According to r2SCAN + SOC, ordered Na0.8Li0.2Cl (space group C2/m, no. 12) has a ΔSO of 0.12 eV, a spin splitting ΔEVB of 0.00 meV, a spin-splitting parameter α of the valence band of 0.00 eV Å, a SOC-induced conduction-band spin splitting of 0.00 meV and a spin-splitting parameter α of the conduction band of 0.00 eV Å.
According to r2SCAN + SOC, Na2ZrS3 (space group C2/m, no. 12) has a ΔSO of 0.11 eV, a spin splitting ΔEVB of 0.00 meV, a spin-splitting parameter α of the valence band of 0.00 eV Å, a SOC-induced conduction-band spin splitting of 0.00 meV and a spin-splitting parameter α of the conduction band of 0.00 eV Å.
According to r2SCAN + SOC, CdBeSe2 (space group Pna2_1, no. 33) has a ΔSO of 0.39 eV, a spin splitting ΔEVB of 0.00 meV and a SOC-induced conduction-band spin splitting of 0.00 meV.
According to r2SCAN + SOC, Cd3ZnS4 (space group P-43m) has a ΔSO of 0.047 eV, a spin splitting ΔEVB of 1 meV and a SOC-induced conduction-band spin splitting of 0.00 meV.
According to r2SCAN + SOC, MgCdSe2 (space group Cm) has a ΔSO of 0.36 eV, a spin splitting ΔEVB of 0.00 meV, a spin-splitting parameter α of the valence band of 0.08 eV Å and a SOC-induced conduction-band spin splitting of 0.00 meV.